DFT results

Within HSE, Mg3(PO4)2 (space group No. 64) is found to have a calculated lowest direct bandgap of 7.40 eV, a density ρ of 3.40 g/cm^3 and an E_hull (compound itself excluded from the hull) of 85 meV per atom. Experiment gives Mg3(PO4)2 (farringtonite, P21/c) a density of 2.76 g/cm³ (calculated from X-ray cell). Within HSE, Rb2DyTmSe4 (space group No. 10) (remark: 4f levels left out) is found to have a calculated lowest direct bandgap of 2.72 eV. Within HSE, Rb2MgHgCdTe4 (space group No. 23) is found to have a calculated lowest direct bandgap of 2.19 eV and a bandgap calculated with spin–orbit coupling (SOC) of 1.97 eV. ScVAsSe2 (space group No. 13) was studied in r²SCAN+rVV10, where its calculated lowest direct bandgap equals 0.29 eV. La2MgS4 (space group No. 62) was studied in HSE, where its calculated lowest direct bandgap equals 3.71 eV and its bandgap calculated with spin–orbit coupling (SOC) equals 3.70 eV. Within HSE, FeGa2F9 (space group No. 164) is found to have a calculated lowest direct bandgap of 5.36 eV. C15H10CsNO4 (space group P21) was studied in HSE, where its calculated lowest direct bandgap equals 2.86 eV and its bandgap calculated with spin–orbit coupling (SOC) equals 2.86 eV. Within r²SCAN+rVV10, Rb2CuI3 (space group No. 15) is found to have a calculated lowest direct bandgap of 2.86 eV and a bandgap calculated with spin–orbit coupling (SOC) of 2.79 eV. Within HSE, Ba2Pb (space group No. 62) is found to have a calculated lowest direct bandgap of 0.36 eV, a bandgap calculated with spin–orbit coupling (SOC) of 0.26 eV and a calculated SOC-corrected minimum direct gap of 0.26 eV. YNbON2 (space group No. 26) was studied in HSE, where its calculated lowest direct bandgap equals 3.30 eV and its bandgap calculated with spin–orbit coupling (SOC) equals 3.20 eV. Within HSE, CdIn2GeAs4 (space group No. 121) is found to have a calculated lowest direct bandgap of 0.47 eV and a bandgap calculated with spin–orbit coupling (SOC) of 0.38 eV. Within HSE, La2O2(CO3) (space group No. 15) is found to have a calculated lowest direct bandgap of 5.47 eV and a bandgap calculated with spin–orbit coupling (SOC) of 5.47 eV. CsAgYBr6 (space group No. 5) was studied in r²SCAN+rVV10, where its calculated lowest direct bandgap equals 0.56 eV. Within HSE, CeAgO(AsO4) (space group C2/c) is found to have a calculated lowest direct bandgap of 3.35 eV, a bandgap calculated with spin–orbit coupling (SOC) of 3.12 eV and a calculated SOC-corrected minimum direct gap of 3.19 eV. Rb2CeSnS4 (space group P2/m) was studied in HSE, where its calculated lowest direct bandgap equals 0.91 eV, its bandgap calculated with spin–orbit coupling (SOC) equals 0.82 eV and its calculated SOC-corrected minimum direct gap equals 0.82 eV. K4CaF6 (space group No. 167) was studied in HSE, where its calculated lowest direct bandgap equals 8.39 eV and its bandgap calculated with spin–orbit coupling (SOC) equals 8.38 eV.